DFT results

PET-OMAD-S (machine-learned potential) run on Y2SiS in I41/amd finished: E_f = -1.50 eV atom⁻¹